r²SCAN run on ferroelectric LiNbO3 (R3c) finished: density = 4.64 g/cm³, energy above competing phases = -27 meV/atom, cohesive energy = 6.10 eV/atom [experimental value: density = 4.628 g/cm³ (ilmenite, single crystal)]
PBE run on K2MoO4 (C2/m), no spin finished: density = 2.95 g/cm³, cohesive energy = 5.08 eV/atom [experimental value: K2MoO4 (monoclinic, C2/m): density = 3.105 g/cm³ (X-ray powder diffraction)]
PET-OMAD-S (machine-learned potential) run on AlBP2 (P-4m2), uniaxially strained by -1% along [100] finished: energy relative to the unstrained cell = 0.899 meV/atom, uniaxial stress, positive in tension = -1.805 GPa
r²SCAN run on rubidium strontium chloride (RbSrCl3) (Pnma) finished: calculated least direct gap = 6.06 eV